First-principles data

We ran r2SCAN meta-GGA on OsRuAs₄ in P2/m, No. 10 and found that its unit cell volume is 101.9 Å³ and its number of formula units Z is 1. We ran DFT (PBEsol) on Ta2AsP in P-6m2 and found that its unit cell volume is 65.02 Å³, its number of atoms in the cell is 4 and its volume per atom is 16.25 Å³. We ran HSE06 hybrid DFT on Na₂InGaTe₄ in I4̄2m, No. 121 and found that its unit cell volume is 580.5 Å³ and its number of atoms in the cell is 16. When HfTiN in P4/nmm, No. 129 is calculated with PET-OMat-S (machine-learned potential), the unit-cell volume (6 atoms) is 82.59 Å³ and the volume per atom is 13.77 Å³. When Ga₇P₅Sb₂ in R3m, No. 160 is calculated with r2SCAN meta-GGA, the unit-cell volume (hexagonal axes) is 946.5 Å³, the number of formula units Z is 3 and the volume per atom is 22.54 Å³. When Pb3Si3N8 in Pm is calculated with PET-MAD-S 1.6 (machine-learned potential), the unit cell volume (Z = 1) is 193.1 Å³ and the volume per atom is 13.79 Å³. We ran r²SCAN+D4 on C₇H₁₂Cl₆N₆O₆ in C2, No. 5 and found that its unit cell volume (74 atoms) is 856.6 Å³ and its volume per atom is 11.58 Å³. We ran r2SCAN meta-GGA on GdInBi in Cmcm, No. 63 and found that its conventional cell volume is 715.4 Å³, its number of formula units Z is 8 and its volume per atom is 29.81 Å³. When Be3HgTe4 in P-43m is calculated with HSE06 hybrid DFT, the unit cell volume is 202.6 Å³, the number of atoms in the cell is 8 and the volume per atom is 25.32 Å³. We ran MS-PBEl on RhAgNiAl5 in P3m1 and found that its conventional cell volume is 122.2 Å³ and its number of atoms in the cell is 8. We ran HISS on NiCoGa₂ in P4/mmm, No. 123 and found that its cell volume V (4 atoms) is 46.12 Å³. We ran DFT-LDA on SrCu₂O₃ in Cmmm, No. 65 and found that its unit-cell volume (12 atoms) is 151.1 Å³. When TaPt₂Pd in Pmmn, No. 59 is calculated with WC, the conventional cell volume is 122.5 Å³ and the number of formula units Z is 2. We ran DFT (PBEsol) on calcium fluoride in Fm3̄m, No. 225 and found that its cell volume (Z = 4) is 160.6 Å³. We ran r2SCAN meta-GGA on Ta₅N₆ in P6₃/mcm, No. 193 and found that its conventional cell volume is 242.7 Å³ and its number of atoms in the cell is 22. When YPSe₄ in P1̄, No. 2 is calculated with vdW-DF-cx, the volume of the conventional unit cell is 313.3 Å³, the number of atoms in the cell is 12 and the volume per atom is 26.11 Å³. We ran MACE-MPA-0 (machine-learned potential) on LuYSc₂O₆ in P4/mmm, No. 123 and found that its unit cell volume (10 atoms) is 128.2 Å³. We ran vdW-DF-cx on RuAsSe in Pc, No. 7 and found that its conventional cell volume (12 atoms) is 210.2 Å³. When ditantalum boride in R3m, No. 160 is calculated with r2SCAN meta-GGA, the cell volume V (hexagonal axes) is 252.5 Å³ and the number of formula units Z is 6. When Ni₃Hg₂Ga in P4/mmm, No. 123 is calculated with PET-OMat-S (machine-learned potential), the volume of the conventional unit cell (6 atoms) is 87.51 Å³. We ran HSE06 hybrid DFT on Sc₅AsS₄ in Immm, No. 71 and found that its cell volume V (Z = 2) is 360.6 Å³ and its volume per atom is 18.03 Å³. We ran PET-MAD-S 1.6+D3(BJ) (machine-learned potential) on InGaPSb in Pmm2, No. 25 and found that its volume of the unit cell is 212.7 Å³ and its number of formula units Z is 2. When Zr₃AsSe₃ in Pm3̄m, No. 221 is calculated with r2SCAN meta-GGA, the volume of the unit cell is 158.3 Å³, the number of atoms in the cell is 7 and the volume per atom is 22.61 Å³. When barium triselenide in P4̄2₁m, No. 113 is calculated with MACE-MPA-0 (machine-learned potential), the conventional cell volume is 236.2 Å³ and the number of formula units Z is 2.